Computed values

MACE-MPA-0 (machine-learned potential) predicts that Ag2CuSn in Pmn21 has a cell volume V of 142.3 Å³ and a number of atoms in the cell of 8.
r²SCAN+rVV10 predicts that Au3KRb2Sb2 in #166 has a cell volume V (hexagonal axes, Z = 3) of 760.8 Å³.
PET-MAD-S 1.6 (machine-learned potential) predicts that Sc8Se7S5 in #5 has a cell volume V of 919.4 Å³ and a number of formula units Z of 2.
GGA-PBE predicts that V2BiGdO8 in #119 has a cell volume V of 346.1 Å³ and a number of atoms in the cell of 24.
GGA-PBEsol predicts that Na2PNO6 in #6 has a cell volume V of 138.9 Å³, a number of atoms in the cell of 10 and a volume per atom of 13.89 Å³.
HSE gives Th7Rh3 in P63mc a cell volume V of 544.6 Å³ and a number of formula units Z of 2.
r²SCAN gives FeF4 in #139 a cell volume V of 122.0 Å³ and a number of formula units Z of 2.
r²SCAN+D3(BJ) gives HgBr2 in #36 a cell volume V (12 atoms) of 387.9 Å³.
Tersoff (force field) gives Ge3Si in #187 a cell volume V of 175.5 Å³ and a number of formula units Z of 2.
vdW-DF3-opt2 gives AgSiAs in #160 a cell volume V (hexagonal axes) of 208.7 Å³ and a number of formula units Z of 3.
r²SCAN gives BeNaSbF6 in #4 a cell volume V of 263.3 Å³, a number of atoms in the cell of 18 and a volume per atom of 14.63 Å³.
LDA predicts that Cd5SSe2Te2 in #44 has a cell volume V of 466.1 Å³ and a number of formula units Z of 2.
r²SCAN+rVV10 gives In5Ni4 in #139 a cell volume V of 294.7 Å³, a number of atoms in the cell of 18 and a volume per atom of 16.37 Å³.
MACE-MPA-0 (machine-learned potential) predicts that NiW7 in #139 has a cell volume V (16 atoms) of 248.3 Å³.
GGA-PBE gives RuCa2O4 in #139 a cell volume V (Z = 2) of 178.7 Å³.
r²SCAN+U+rVV10 gives Ba3Ti2O8 in #8 a cell volume V (Z = 2) of 375.7 Å³.
r²SCAN gives scheelite-type MoEuO4 a cell volume V of 332.8 Å³ and a number of atoms in the cell of 24.
Stillinger-Weber (force field) predicts that ordered CdS0.5Se0.5 in #160 has a cell volume V (hexagonal axes, 24 atoms) of 629.5 Å³.
AM05 gives Al3In2As2Sb3 in #160 a cell volume V (hexagonal axes) of 869.3 Å³, a number of atoms in the cell of 30 and a volume per atom of 28.98 Å³.
r²SCAN+D3 gives Ga3Fe in #136 a cell volume V (Z = 4) of 245.0 Å³.
GGA-PBE predicts that ZrCoP2 in #129 has a cell volume V (Z = 2) of 115.2 Å³.
GGA-PBE predicts that PbSeO3 in #160 has a cell volume V (hexagonal axes) of 274.9 Å³, a number of formula units Z of 3 and a volume per atom of 18.33 Å³.
PET-OMat-S (machine-learned potential) predicts that Co3Fe3Ti2TaSi3 in #44 has a cell volume V of 288.7 Å³ and a number of formula units Z of 2.
PET-MAD-S 1.6 (machine-learned potential) gives MgPb5Se3S3 in #123 a cell volume V (Z = 1) of 324.2 Å³ and a volume per atom of 27.02 Å³.